* RbLiSe (P4/nmm): rSCAN E_f -1.36 eV atom⁻¹
* Sr₄Cu₂Mn₃O₈Se₂ (#139): r2SCAN meta-GGA E_f -2.21 eV atom⁻¹
* La₂AlSbTe₆ (#8): DFT-LDA E_f -0.79 eV atom⁻¹
* RbCu₃Sc₂Te₅ (#63): r2SCAN meta-GGA E_f -0.88 eV atom⁻¹